Computed values

Calculations on Sr3ZnSn3 in C2/m with r2SCAN yield a field gradient Vzz (Zn) of -1.88 ×10²¹ V/m², a field gradient's asymmetry (Zn) of 0.38, a quadrupole coupling size (Zn) of 5.55 MHz and a highest NQR line (Zn) of 1.62 MHz.